First-principles data

| Crystal | Symmetry | Theory | Volume of the unit cell (Z = 4) [Å³] | Volume per atom [Å³] |
|---|---|---|---|---|
| InOCl | No. 198 | HSEsol | 190.4 | 15.87 |